DFT results

Ni3CoF4Br4 (space group Cm) by rVV10 (remark: not the ground state) → unit cell volume (24 atoms) 447.1 Å³, volume per atom 18.63 Å³
TiI3Br (space group P21/m) by r2SCAN+rVV10 → unit cell volume 413.9 Å³, number of formula units Z 2, volume per atom 41.39 Å³
Pb2ZrTiO6 (space group I4mm) by MACE-MPA-0+D3(BJ) (machine-learned potential) → conventional cell volume (20 atoms) 274.6 Å³
Ag3Au2Y3 (space group P-62m) by PET-OMat-S (machine-learned potential) → unit cell volume (8 atoms) 184.2 Å³
Cr2Cu6O8BrCl (space group P4mm) by PET-OMat-S (machine-learned potential) → unit-cell volume 226.6 Å³, number of formula units Z 1, volume per atom 12.59 Å³
Ca3VO4 (space group P2/c) by r2SCAN → volume of the conventional unit cell 201.7 Å³, number of formula units Z 2
ZrHfO (space group P21/c) by r2SCAN → volume of the unit cell (12 atoms) 186.8 Å³
ordered Zr0.5Ti0.5Ge0.5Si1.5 (space group C2) by PBEsol → cell volume 185.7 Å³, number of atoms in the cell 12